Calculated properties

| Compound | Functional | Remark | Binding energy [meV/Å²] | Spacing [Å] | Interface dipole [eV] |
|---|---|---|---|---|---|
| ZrSSe on Mo0.5W0.5Te2 | r2SCAN+rVV10 | unreliable, as it has next to no gap | 15.8 | 3.66 | 0.231 |